Simulation summary

Eu6Sn2CF (Fm-3m) / DFT-r2SCAN / formation enthalpy -1.08 eV atom⁻¹
Mg2CoH6 (Fm-3m) / DFT-r2SCAN / formation enthalpy -0.24 eV atom⁻¹
KNaAl2S4 (P21) / r2SCAN+rVV10 / formation enthalpy -1.44 eV atom⁻¹
CuPt3O6 (Cmmm) / DFT-PBE / formation enthalpy -0.46 eV atom⁻¹
U2OsC2 (I4/mmm) / DFT-r2SCAN / formation enthalpy -0.29 eV atom⁻¹
LuTlPo2 (P6_3/mmc) / r2SCAN+rVV10 / formation enthalpy -0.90 eV atom⁻¹
ZrTiSb (I4/mmm) / DFT-r2SCAN / formation enthalpy -0.73 eV atom⁻¹
SrTl5PbH (P4/nmm) / r2SCAN+rVV10 / formation enthalpy -0.19 eV atom⁻¹
trisodium hexafluoroaluminate (R-3) / DFT-r2SCAN / formation enthalpy -3.39 eV atom⁻¹ [experiment: Na3AlF6 (P21/c): formation enthalpy -3305.4 kJ/mol, or -3.4258 eV/atom (298 K)]
cobalt monoarsenide (P6_3/mmc) / DFT-r2SCAN / formation enthalpy -0.16 eV atom⁻¹ [experiment: CoAs (Pnma): formation enthalpy -40.6 kJ/mol (298.15 K)]
LaPtSb (P6_3mc) / r2SCAN+rVV10 / formation enthalpy -1.32 eV atom⁻¹
KBr2(ClO2) (C2) / DFT-r2SCAN / formation enthalpy -0.49 eV atom⁻¹
PdAuInSb (P3m1) / DFT-PBE / formation enthalpy -0.32 eV atom⁻¹
antimony(V) chloride (P6_3/mmc) / r2SCAN+D4 / formation enthalpy -0.86 eV atom⁻¹
SbAsP2 (Cm) / r2SCAN+rVV10 / formation enthalpy 0.09 eV atom⁻¹
BaMg2SnGe (P4/nmm) / r2SCAN+rVV10 / formation enthalpy -0.58 eV atom⁻¹
IrPt2B2 (R-3m) / DFT-r2SCAN / formation enthalpy -0.20 eV atom⁻¹
BaHgCl2F (I4/mmm) / r2SCAN+rVV10 / formation enthalpy -2.47 eV atom⁻¹
barium aluminum sulfide (P4/nbm) / DFT-r2SCAN / formation enthalpy -1.73 eV atom⁻¹
MoPN (P6_3mc) / DFT-r2SCAN / formation enthalpy -0.56 eV atom⁻¹
FeIrSeCl5 (P-1) / r2SCAN+U+rVV10 / formation enthalpy -0.77 eV atom⁻¹
Heusler ZrPd2Al (Fm-3m) / PET-OMAD-S (machine-learned potential) / formation enthalpy -0.82 eV atom⁻¹
Cs2CoO3 (C2/m) / r2SCAN+U / formation enthalpy -1.33 eV atom⁻¹
Cs2NbO3F (Amm2) / r2SCAN+rVV10 / formation enthalpy -2.76 eV atom⁻¹
MgAgAs-type ScAuSn / DFT-r2SCAN / formation enthalpy -0.85 eV atom⁻¹
Al2TeS2 (Cc) / HSEsol / formation enthalpy -0.93 eV atom⁻¹
HfWN (P3m1) / DFT-r2SCAN / formation enthalpy -0.72 eV atom⁻¹
Ta2VB6 (R-3m) / rev-vdW-DF2 (remark: doubtful: it includes the strain energy of another functional's geometry) / formation enthalpy -0.70 eV atom⁻¹
W4Al2CN (P-3m1) / DFT-PBEsol / formation enthalpy -0.04 eV atom⁻¹
CuHgSCl (Pmma) / r2SCAN+D4 / formation enthalpy -0.50 eV atom⁻¹
Mo3NbN4 (P4/mmm) / DFT-PBEsol / formation enthalpy -0.45 eV atom⁻¹
Sr2LuFeO5 (Ima2) / PBE+U / formation enthalpy -3.03 eV atom⁻¹